With r²SCAN, we obtain for Dy2Rh3Sn5 in Cmc21 a density of states at the Fermi level of 0.39 per eV per atom. With r²SCAN, we obtain for NiHf2 in No. 140 a density of states at the Fermi level of 0.65 per eV per atom. With r²SCAN, we obtain for Ni3Zr2 in No. 64 a density of states at the Fermi level of 1.02 per eV per atom. Calculations on NiSc2Ge3 in No. 8 with r²SCAN yield a density of states at the Fermi level of 0.60 per eV per atom. Calculations on Al6ScY2 in No. 191 with r²SCAN yield a density of states at the Fermi level of 0.38 per eV per atom. Calculations on AgRh2Y3 in No. 123 with r²SCAN yield a density of states at the Fermi level of 0.58 per eV per atom. With r²SCAN, we obtain for AuIr2Sc4 in No. 166 a density of states at the Fermi level of 0.45 per eV per atom. Calculations on In3TlEu2 in No. 156 with r²SCAN yield a density of states at the Fermi level of 0.16 per eV per atom. With r2SCAN+U, we obtain for KAmW4O12 in P4/mmm a density of states at the Fermi level of 0.18 per eV per atom. With r²SCAN, we obtain for AlMg3 in No. 139 a density of states at the Fermi level of 0.38 per eV per atom. With r2SCAN+rVV10, we obtain for AuSrSbSe3 in No. 11 a density of states at the Fermi level of 0.072 per eV per atom. With r²SCAN, we obtain for RuZr6N in No. 2 a density of states at the Fermi level of 0.55 per eV per atom.